Simulation summary

Compound, Symmetry, Method, Spectral reflectance R(λ) at 450 nm [%], Spectral reflectance R(λ) at 550 nm [%], Spectral reflectance R(λ) at 633 nm [%], Spectral reflectance R(λ) at 650 nm [%]
orthorhombic PtIrMoNb, "Pmmm, #47", r2SCAN, 61, 60, 60, 60
Mg2RhAu5, Pbam, r2SCAN, 60, 59, 63, 63
tetragonal AlInV4, "P4/mmm, #123", r2SCAN, 54, 54, 52, 51
HfNiAl4, Cmcm, r2SCAN, 61, 61, 58, 58
orthorhombic TaY3N4, "Cmmm, #65", r2SCAN, 13, 28, 68, 71
CePr3Pm2N6, C2/m, r2SCAN, 28, 27, 25, 25
hexagonal AlTi6P2, "P-62m, #189", r2SCAN, 49, 45, 60, 60
cubic AlBe4Pd, "F-43m, #216", r2SCAN, 45, 42, 38, 37